DFT results

Crystal & Symmetry & System & Theory & Remark & Result \\
\hline
Cu2 Ir1 Ni2 Zn2 & C2/m & - & DFT (r2SCAN) & - & 3d-projected electron count per Zn site in the occupied bands 10; Zn 3d-band center vs. E$_{F}$ (occupied states) -7.60 eV \\
Au4 In1 Mg3 & P4/mmm & - & DFT (r2SCAN) & - & electronic density of states at the Fermi level N(E$_{F}$) 0.25 per eV per atom \\
Cu3 Sb4 Tb3 & I-43d & tellurium substituting for antimony, at the defect's most favorable μ limit & r2SCAN with HSE06 band edges & further charges may be stable & formation energy with the Fermi level at midgap 0.75 eV \\
CaPd5Ge2 & Immm & - & DFT (r2SCAN) & - & free-carrier plasma energy without interband screening 4.29 eV; minimum unscreened plasma energy over polarizations 3.15 eV; energy of the lowest plasmon mode 13.60 eV; plasmonic figure of merit −ε′/ε″ at 633 nm 0.26; solar energy absorption of an opaque layer 38 %; light transmittance τ$_{v}$ of a 10 nm layer 25 % \\